Simulation summary

According to r2SCAN+rVV10, ordered Sb2TeSe0.5S1.5 (Pmc21) has a unit cell volume of 551.0 Å³ and a number of atoms in the cell of 20. At the DFT (PBEsol) level, ordered Cs0.5K0.5NaTe (P4mm) shows a unit cell volume of 221.6 Å³, a number of atoms in the cell of 6 and a volume per atom of 36.93 Å³.